Simulation summary

Crystal, Symmetry, System, Functional, Remark, Result
monoclinic HfO2, P21/c, In on Hf's site, hybrid DFT (HSE06), -, ε(0/-1) − E_v 0.57 eV; E_c − ε(0/-1) 5.11 eV
amorphous TiO2, -, "Zr on Ti's site, mean over sites", hybrid DFT (HSE06), this method failed its lab check; a learned potential made the glass, ε(+1/0) − E_v 0.85 eV; E_c − ε(+1/0) 3.39 eV
MgGaF5, No. 20, "V_F, 8c position, (x, y, z) = (0.2, 0.1, 1.0)", DD-RSH-CAM, further charges may be stable, ε(+1/0) − E_v 9.69 eV; E_c − ε(+1/0) 3.16 eV; ε(0/-1) − E_v 9.83 eV; E_c − ε(0/-1) 3.02 eV
Y3CuGeSe7, No. 173, Zr_Y, DD-RSH-CAM, -, ε(+1/0) − E_v 1.76 eV; E_c − ε(+1/0) 0.56 eV